DFT results

AlInScN$_{3}$ [Imm2, no. 44] by PBE => unit cell volume (Z = 2) 133.2 Å³
AgZrMg [P6$_{3}$/mmc, no. 194] by LDA => cell volume (6 atoms) 111.1 Å³, volume per atom 18.52 Å³
PdCl$_{2}$ [C2/c, no. 15] by HSE06+D3 => unit-cell volume (12 atoms) 277.4 Å³, volume per atom 23.12 Å³
Cu$_{4}$Sc$_{3}$Ge$_{4}$ [Immm, no. 71] by r2SCAN => unit cell volume (Z = 2) 346.3 Å³, volume per atom 15.74 Å³
YTaBi2O8 [Imm2] by r2SCAN => unit-cell volume 678.4 Å³, number of formula units Z 4
Rb4NiO2I3 [P-1] by r2SCAN => volume of the conventional unit cell (20 atoms) 756.8 Å³, volume per atom 37.84 Å³
In$_{4}$PBi$_{2}$Sb [I-4, no. 82] by PBEsol => volume of the conventional unit cell 535.7 Å³, number of atoms in the cell 16
MgV2O6 [C2/m] by PBEsol => cell volume (Z = 2) 236.8 Å³, volume per atom 13.16 Å³
rock-salt KI by PBEsol => volume of the unit cell (8 atoms) 341.8 Å³
Heusler Zn$_{2}$CuAu by PET-MAD-S 1.6 (machine-learned potential) => conventional cell volume (16 atoms) 226.1 Å³
Hf$_{2}$AlKO$_{6}$ [Amm2, no. 38] by MACE-MPA-0 (machine-learned potential) => volume of the conventional unit cell (20 atoms) 367.8 Å³
MnHfAs [Pnma, no. 62] by r2SCAN => cell volume 191.2 Å³, number of formula units Z 4
WGa$_{3}$In$_{3}$O$_{12}$ [R3, no. 146] by PBE => unit cell volume (hexagonal axes) 673.2 Å³, number of atoms in the cell 57
PdRuGeSi [P4mm, no. 99] by PBE => cell volume 57.71 Å³, number of atoms in the cell 4
Sn$_{3}$SSe$_{2}$ [I4/mmm, no. 139] by optB88-vdW => volume of the unit cell (Z = 2) 332.1 Å³
Ti$_{2}$CF$_{2}$ MXene by rev-vdW-DF2 => cell volume V (5 atoms) 56.60 Å³, volume per atom 11.32 Å³
SnCa$_{4}$O$_{5}$ [P2$_{1}$/m, no. 11] by r2SCAN => cell volume V 1210 Å³, number of formula units Z 8
Zn4CI4 [I4/mmm] by PBEsol => unit cell volume 390.6 Å³, number of atoms in the cell 18
Bi3La3LuSb3Y2 [Cm] by r²SCAN+rVV10 => unit-cell volume 781.5 Å³, number of atoms in the cell 24
ScInSnBr6 [P312] by r²SCAN+rVV10 => volume of the unit cell (9 atoms) 309.4 Å³
rock-salt BaO by AFQMC => unit cell volume (8 atoms) 169.8 Å³
GaZn$_{2}$PtSr [Imm2, no. 44] by r2SCAN => cell volume (Z = 2) 199.2 Å³, volume per atom 19.92 Å³
Lu4CGa2 [I4/mmm] by r²SCAN+D3(BJ)-ATM => unit cell volume 302.8 Å³, number of atoms in the cell 14
Cm$_{4}$BCl$_{5}$ [C2/m, no. 12] by r²SCAN+rVV10 => unit cell volume (20 atoms) 513.8 Å³, volume per atom 25.69 Å³